| compound | space group | functional | largest squared electromechanical coupling factor for thickness-shear vibration [%] | maximum clamped-film piezoelectric constant e31,f [C/m2] | maximum harvesting FOM (e31,f)²/(ε_0ε_r) [GPa] |
|---|---|---|---|---|---|
| triclinic Bi₃W₂SbO₁₂ | P1 | r²SCAN | 42.9 | 4.53 | 22.9 |
| tetragonal Cd₂TeSe | I-42d | r²SCAN+rVV10 and r²SCAN | 1.2 | 0.16 | 0.3 |
| orthorhombic gallium(III) arsenate | C222₁ | r²SCAN | 2.2 | 0.22 | 0.9 |
| tetragonal MgZnSi₂As₄ | I-4 | r²SCAN | 0.1 | 0.08 | 0.1 |
| Zr3Ni4Bi2Sb2 | I-42m | r²SCAN | 0.1 | 0.10 | 0.05 |